Computed values

- MoSeTe (P6<sub>3</sub>/mmc), random mixed crystal: r2SCAN+rVV10 E<sub>mix</sub> 14.8 meV/atom, enthalpic interaction parameter 0.089 eV per shared site, density 7.16 g/cc, relative volume deviation from Vegard's law 1.4 %
- MgBeSn2As4 (I-4), Li on Mg's site, in the growth that favours it most: r2SCAN+rVV10 with HSE06 band edges (remark: further charges may be stable) energy of formation for net charge 0 with the electron chemical potential at the VBM 0.95 eV, energy of formation for net charge -1 with the electron chemical potential at the VBM 1.01 eV